Computed values

| compound | space group | theory | absolute difference between majority- and minority-spin VBM energies [eV] | conduction band edge splitting ΔEc between spin channels [eV] |
|---|---|---|---|---|
| Fe4La2SrBa5O15 | #9 | r²SCAN+U | 0.04 | 0.12 |
| CrErO4 | #98 | r²SCAN+U | 2.08 | 0.66 |
| Fe7O20P4 | #2 | r²SCAN+U | 0.56 | 0.42 |
| W2O13P3 | #2 | r²SCAN+U | 1.97 | 0.01 |
| BiEuSrBaO6 | #2 | r²SCAN | 0.90 | 1.40 |
| Np2FrO6 | #2 | r²SCAN+U | 0.90 | 0.11 |
| FeTi3Sn2(PO4)6 | P1 | r²SCAN+U | 1.53 | 0.02 |
| mercury tetrathiocyanatocobaltate | #82 | r²SCAN | 0.45 | 0.42 |